DFT results

| formula | symmetry | system | method | Eb of one added N atom [eV] | ΔV_rel(N_i) [Å3] | N-induced change in net cell magnetic moment (one atom added) [Bohr magnetons] |
|---|---|---|---|---|---|---|
| Pd4Ge | P-1 | interstitial N | GGA-PBEsol | -1.94 | 8.9 | 0.00 |